Simulation summary

1. stishovite (silicon dioxide) [P4_2/mnm, No. 136], at 4 GPa: GGA-PBE average electron effective mass 0.47 m_e; vs measured: SiO2 (amorphous): electron mass = 0.5 m_e (film, tunnelling effective mass, thermally grown thin oxide, Fowler-Nordheim tunnelling)